VPd7 [Fm-3m, no. 225] was studied in OFR2 (remark: another spin order may be lower), where its net magnetic moment equals 1.55 μB per formula unit.